r²SCAN+rVV10 predicts that tetragonal BaCa2LaNi [No. 123] has a unit cell volume (Z = 1) of 183.1 Å³.
DFT (r2SCAN) gives orthorhombic K4TiSiP4 [No. 23] a unit cell volume of 554.0 Å³ and a number of formula units Z of 2.
DFT (r2SCAN) predicts that rhombohedral InGaS3 [No. 161] has a unit cell volume (hexagonal axes) of 606.1 Å³ and a number of atoms in the cell of 30.
hybrid DFT (HSE06) predicts that HfGeN2O [Cc] has a unit cell volume of 339.4 Å³ and a number of atoms in the cell of 20.
MACE-MPA-0+D3(BJ) (machine-learned potential) gives cubic Ba2ZrTiO6 [No. 225] a unit cell volume of 558.3 Å³, a number of formula units Z of 4 and a volume per atom of 13.96 Å³.
MACE-MPA-0 (machine-learned potential) predicts that monoclinic Ta2GeSi3 [No. 5] has a unit cell volume of 179.0 Å³, a number of formula units Z of 2 and a volume per atom of 14.92 Å³.
DFT (PBEsol) predicts that NaCl-type barium sulfide has a unit cell volume (8 atoms) of 255.1 Å³.
SevenNet-l3i5 (machine-learned potential) gives Ca4FeTaO8 [Cmmm] a unit cell volume (Z = 2) of 373.1 Å³ and a volume per atom of 13.33 Å³.
DFT (r2SCAN) gives Y2Ga2Al [C2/m] a unit cell volume (20 atoms) of 434.8 Å³ and a volume per atom of 21.74 Å³.
r²SCAN0 gives triclinic Sr15LaAcHf15O48 [No. 1] a unit cell volume (Z = 1) of 1101 Å³.
DFT (r2SCAN) gives Sr2HgF6 [Immm] a unit cell volume of 279.4 Å³ and a number of formula units Z of 2.
hybrid DFT (HSE06) predicts that LiBa2AgH6 [P4/mmm] has a unit cell volume (Z = 1) of 134.3 Å³.